{"compound": "(010)-oriented AgZnGaSe3 surface", "space_group": "Cm", "system": "outermost layer AgZnGaSe3, subsurface AgZnGaSe3, from the bulk band edges", "method": "HSE06 hybrid DFT", "surface ionisation energy [eV]": 5.65}
{"compound": "CuInTeS", "space_group": "R3m", "method": "r²SCAN + SOC", "remark": "The undoped crystal's own electrons and holes change the coefficient by 10 μV/K or more up to 10²¹ per cm³ at 300 K, up to 10²¹ at 600 K and up to 10²¹ at 900 K, and the second set's often at heavier doping and lower temperature too. Those values, of which some even have their sign reversed, hang on the overlap, and on giving electrons and holes the same relaxation time. r2SCAN can close a real gap. HSE06 gives these bands no gap", "S_undoped(300 K) [μV K⁻¹]": -13, "S_undoped(600 K) [μV K⁻¹]": -30, "S_undoped(900 K) [μV K⁻¹]": -37}
{"compound": "zinc oxide (000-1) covered by Hf2Pd", "method": "r2SCAN meta-GGA", "interface energy E_int [J/m2]": -4.36}
{"compound": "Nb3S5", "space_group": "P1", "system": "conduction-band electrons", "method": "r²SCAN + SOC", "remark": "The undoped crystal's own electrons and holes change the coefficient by 10 μV/K or more up to 10²⁰ per cm³ at 300 K, up to 10²¹ at 600 K and up to 10²¹ at 900 K, and the second set's often at heavier doping and lower temperature too. Those values, of which some even have their sign reversed, hang on the overlap, and on giving electrons and holes the same relaxation time. r2SCAN can close a real gap. HSE06 gives these bands no gap", "thermoelectric power at 900 K and a carrier density of 1e+18 cm⁻³ [μV K⁻¹]": 50, "thermoelectric power at 900 K and a carrier density of 1e+19 cm⁻³ [μV K⁻¹]": 48, "thermoelectric power at 900 K and a carrier density of 1e+20 cm⁻³ [μV K⁻¹]": 35, "thermoelectric power at 900 K and a carrier density of 1e+21 cm⁻³ [μV K⁻¹]": -37}
{"compound": "(0001)-oriented KNdTeSe surface", "space_group": "R3m", "method": "r²SCAN+rVV10", "surface energy per unit area [J/m2]": 0.53}
{"compound": "Gd3Ni19B10", "space_group": "C2/m", "method": "r2SCAN meta-GGA", "Gd 5d PDOS per atom integrated over occupied states": 2.3, "barycentre of the filled part of the Gd 5d band referenced to the Fermi energy [eV]": -3.56, "Gd 4f PDOS per atom integrated over occupied states": 7.1, "barycentre of the filled part of the Gd 4f band referenced to the Fermi energy [eV]": -4.80, "Ni 3d PDOS per atom integrated over occupied states": 8.8, "barycentre of the filled part of the Ni 3d band referenced to the Fermi energy [eV]": -2.44}
{"compound": "La3Mg2Ge4", "space_group": "C2/m", "method": "r2SCAN meta-GGA", "mean atoms-in-molecules (AIM) charge on La [e]": 1.38, "mean atoms-in-molecules (AIM) charge on Mg [e]": 1.50, "mean atoms-in-molecules (AIM) charge on Ge [e]": -1.79}
{"compound": "BaFeSeO6", "space_group": "P312", "method": "r²SCAN+SOC", "magnetic moment per atom [Bohr magnetons per atom]": 0.22}
{"compound": "TaMo2S6", "system": "neutral Mo vacancy (VMo) (site 1 of 2) in a sheet, 27-atom simulation cell", "method": "DFT (PBEsol)", "WF [eV]": 5.85}
{"compound": "Al(NH3)2F3", "space_group": "C2/m", "method": "r²SCAN+rVV10", "principal component of the electric field gradient at the aluminum site [×10²¹ V/m²]": 3.02, "ηQ(Al)": 0.11, "size of the Al NMR quadrupolar coupling CQ [MHz]": 10.7, "highest-frequency Al NQR line [MHz]": 3.20, "principal component of the electric field gradient at the nitrogen site [×10²¹ V/m²]": -5.27, "ηQ(N)": 0.14}
{"compound": "orthorhombic disilicon dinitride oxide (110) on hexagonal aluminum nitride (11-20)", "method": "r²SCAN+rVV10", "work of separation per unit area [J/m2]": 3.41, "d_min (film–substrate) [Å]": 1.72, "interface dipole potential [eV]": 0.29}
{"compound": "Ba3CaY3Te8", "space_group": "R-3m", "method": "r²SCAN+rVV10", "barycentre of the filled part of the Te 5p band referenced to the Fermi energy [eV]": -3.27}
{"compound": "MgTi4Co5", "space_group": "P4/mmm", "method": "r2SCAN meta-GGA", "shear elastic modulus [GPa]": 86.2, "E [GPa]": 212, "Poisson's coefficient ν": 0.23, "crystal density [g/cm³]": 6.30, "inverse volume compressibility [GPa]": 129, "universal elastic anisotropy (AU)": 0.03}
{"compound": "Ba2LaO3", "space_group": "Immm", "method": "r2SCAN meta-GGA", "Ba-projected ⟨ωph⟩ [cm⁻¹]": 103, "La-projected ⟨ωph⟩ [cm⁻¹]": 115, "O-projected ⟨ωph⟩ [cm⁻¹]": 256}
{"compound": "BaHfF6", "space_group": "Cmme", "system": "interstitial Hf", "method": "HSE06 hybrid DFT", "(4+/3+) transition level above the valence band [eV]": 5.67, "(4+/3+) transition level below the conduction band [eV]": 3.86, "(3+/2+) triple donor level above the valence band [eV]": 6.61, "(3+/2+) triple donor level below the conduction band [eV]": 2.92, "(2+/+) double donor level above the valence band [eV]": 7.26, "(2+/+) double donor level below the conduction band [eV]": 2.27}
{"compound": "K2RaTa2O7", "space_group": "I4/mmm", "method": "r2SCAN meta-GGA", "calculated lowest direct bandgap including spin-orbit interaction [eV]": 2.52}
{"compound": "GaAsS4", "space_group": "I-4", "system": "4.5 GPa", "method": "DFT (PBEsol)", "lowest zone-center optical phonon frequency (negative if imaginary) [cm⁻¹]": 90.10, "direction-averaged optical dielectric constant": 8.384, "isotropically averaged refractive index n(λ → ∞)": 2.896, "birefringence Δn (ne − no)": 0.150}
{"compound": "SrB12H12", "space_group": "P31c", "method": "r2SCAN meta-GGA", "me* in the ab plane [m_0]": 1.6, "electron effective mass along c [m_0]": 1.4}
{"compound": "EuSO4", "space_group": "Pnma", "method": "r2SCAN meta-GGA", "magnetic moment per atom [Bohr magnetons per atom]": 1.17}
{"compound": "Li3YS3", "space_group": "R-3", "method": "r2SCAN meta-GGA", "formation enthalpy [eV per atom]": -1.84}
{"compound": "VNi3P3", "space_group": "Cm", "method": "r²SCAN+rVV10", "crystal density [g/cm³]": 6.29, "ΔE vs. competing phases [meV atom⁻¹]": 48, "cohesive energy (E_coh) [eV per atom]": 4.93, "electronic density of states at the Fermi level N(EF) [per eV per atom]": 0.44}
{"compound": "SnP2Se6", "space_group": "R3", "method": "r²SCAN+rVV10 and r²SCAN", "elastic stiffness constant C15 [GPa]": 2.6}
{"compound": "YAu8Al4", "space_group": "I4/mmm", "method": "r2SCAN meta-GGA", "Y 4d partial density of states at the Fermi level per eV per Y atom": 0.85, "Au 5d partial density of states at the Fermi level per eV per Au atom": 0.11, "Al 3p partial density of states at the Fermi level per eV per Al atom": 0.36}
{"compound": "MgMnF4", "space_group": "C2/c", "method": "r²SCAN+U", "bulk modulus B0 [GPa]": 87}
{"compound": "amorphous In77Zn23 oxide", "method": "r²SCAN+rVV10", "remark": "a learned potential made the glass", "Cahill–Pohl κ_min at room temperature [W/(m·K)]": 0.89, "Cahill minimum lattice thermal conductivity κ_min at high temperature [W/(m·K)]": 0.99, "longitudinal sound velocity [km s⁻¹]": 5.00, "transverse sound velocity [km s⁻¹]": 2.46}
{"compound": "hexagonal boron nitride (0001) on cubic germanium (100), fit 2", "method": "r²SCAN+rVV10", "work of separation per unit area [J/m2]": 0.245, "d_min (film–substrate) [Å]": 3.28, "interface dipole potential [eV]": -0.294}
{"compound": "Cd2Sn2As2PSb", "space_group": "C2", "method": "HSE06 hybrid DFT", "volume [Å3/atom]": 29.1}
{"compound": "SrN2Br2", "space_group": "C2/m", "method": "r²SCAN+rVV10", "size of the N NMR quadrupolar coupling CQ [MHz]": 5.65, "highest-frequency N NQR line [MHz]": 4.24, "principal component of the electric field gradient at the bromine site [×10²¹ V/m²]": -3.21, "ηQ(Br)": 0.09, "size of the Br NMR quadrupolar coupling CQ [MHz]": 23.9, "highest-frequency Br NQR line [MHz]": 12.0}
{"compound": "Mn4FeGe3N8", "space_group": "P-4", "method": "r2SCAN meta-GGA", "formation enthalpy [eV per atom]": -0.36}
{"compound": "CsNdNb2O7", "space_group": "P4/mmm", "method": "r2SCAN meta-GGA", "shear elastic modulus [GPa]": 46.9, "E [GPa]": 118, "Poisson's coefficient ν": 0.26, "crystal density [g/cm³]": 5.58, "inverse volume compressibility [GPa]": 77.0, "universal elastic anisotropy (AU)": 2.0}
{"compound": "Sr2Au2NiO2Se2", "space_group": "I4/mmm", "system": "lattice fixed to that of Sr2Ag2NiO2Se2", "method": "PET-OMat-S (machine-learned potential)", "lowest zone-center optical phonon frequency (negative if imaginary) [cm⁻¹]": -58.88}
{"compound": "ZnCdSSe", "space_group": "Pmc21", "method": "r²SCAN+D3(BJ)+SOC", "volume [Å3/atom]": 23.6}